Simulation summary

formula & space group & method & unit cell volume [Å³] & number of atoms in the cell \\
\hline
AlNiFeTa & #119 & r2SCAN meta-GGA & 105.3 & 8 \\